Compound; Space group; System; Functional; Result
SrCuF4; I4/mcm, #140; temperature: 300; Boltzmann equation in PET-OMat, on a structure that the potential relaxed and DFT didn't; "MLIP-BTE average phonon linewidth normalized by frequency at 300 K 3.80 %; off-diagonal share of the lattice thermal conductivity at 300 K in an MLIP-based BTE calculation 8.00 %; fraction of the scattering of heat-carrying phonons arising from four-phonon (4ph) processes at 300 K in a Boltzmann transport calculation with a machine learning interatomic potential (MLIP) 13.0 %; mean free path above which phonons carry half of the heat at 300 K (Boltzmann transport, machine-learned potential) 24.2 nm"
Cu2CdSnSe3S; Cm, #8; temperature: 300; Boltzmann equation in PET-MAD, on a structure that the potential relaxed and DFT didn't; "MLIP-BTE average phonon linewidth normalized by frequency at 300 K 4.26 %; off-diagonal share of the lattice thermal conductivity at 300 K in an MLIP-based BTE calculation 2.34 %; fraction of the scattering of heat-carrying phonons arising from four-phonon (4ph) processes at 300 K in a Boltzmann transport calculation with a machine learning interatomic potential (MLIP) 20.3 %; mean free path above which phonons carry half of the heat at 300 K (Boltzmann transport, machine-learned potential) 156.6 nm"
CsBa2GaTe4; Pnma, #62; temperature: 300; Boltzmann equation in PET-MAD, on a structure that the potential relaxed and DFT didn't; MLIP-BTE average phonon linewidth normalized by frequency at 300 K 8.95 %